Sn₄Ag₂Sr₃ [C2/m] was studied in r²SCAN, where its field gradient Vzz (Ag) equals 2.05 ×10²¹ V/m² and its field gradient's asymmetry (Ag) equals 0.19.
Within r2SCAN+rVV10, BiPr₂ [I4/mmm] is found to have a field gradient Vzz (Bi) of 2.04 ×10²¹ V/m², a field gradient's asymmetry (Bi) of 0.00, a quadrupole coupling size (Bi) of 20.8 MHz and a highest NQR line (Bi) of 3.46 MHz.
Within r²SCAN, PdTmAs [Pnma] is found to have a field gradient Vzz (As) of 11.3 ×10²¹ V/m², a field gradient's asymmetry (As) of 0.27, a quadrupole coupling size (As) of 85.0 MHz and a highest NQR line (As) of 43.0 MHz.
Ga₂Au₄ScY [R3̄m] was studied in r²SCAN, where its field gradient Vzz (Ga) equals 2.06 ×10²¹ V/m², its field gradient's asymmetry (Ga) equals 0.00, its quadrupole coupling size (Ga) equals 8.53 MHz and its highest NQR line (Ga) equals 4.27 MHz.
Y2Ni4Ge3Si [P-4m2] was studied in r²SCAN, where its field gradient Vzz (Y) equals 2.12 ×10²¹ V/m², its field gradient's asymmetry (Y) equals 0.29, its field gradient Vzz (Si) equals -3.23 ×10²¹ V/m² and its field gradient's asymmetry (Si) equals 0.00.
Within r2SCAN+rVV10, C24H30B2N2O2 [P-1] is found to have a field gradient Vzz (B) of -2.10 ×10²¹ V/m², a field gradient's asymmetry (B) of 0.83, a quadrupole coupling size (B) of 2.06 MHz, a highest NQR line (B) of 1.14 MHz, a field gradient Vzz (O) of 14.9 ×10²¹ V/m² and a field gradient's asymmetry (O) of 0.48.
Within r2SCAN+rVV10, CdBiO₂Cl [P2₁/m] is found to have a field gradient Vzz (Bi) of -52.4 ×10²¹ V/m², a field gradient's asymmetry (Bi) of 0.31, a quadrupole coupling size (Bi) of 535 MHz, a highest NQR line (Bi) of 88.5 MHz, a field gradient Vzz (Cd) of 10.0 ×10²¹ V/m² and a field gradient's asymmetry (Cd) of 0.23.
Ga₅Ru₆Ti [Cmmm] was studied in r²SCAN, where its field gradient Vzz (Ti) equals -0.02 ×10²¹ V/m².